With r2SCAN+rVV10, we obtain for rhombohedral NaCaCl₃ in #148 a nearest-neighbour bond length d(Ca–Cl) of 2.70 Å and a nearest-neighbour bond length d(Na–Cl) of 2.74 Å.